## VCo7 in P-6m2
r2SCAN results
plasma frequency: 4.42 eV
rms Fermi velocity: 3.16 ×10⁵ m/s
resistivity times mean free path: 8.98 ×10⁻¹⁶ Ω m²
lowest plasma frequency: 3.88 eV
highest plasma frequency: 5.34 eV
resistivity times mean free path along best axis: 5.91 ×10⁻¹⁶ Ω m²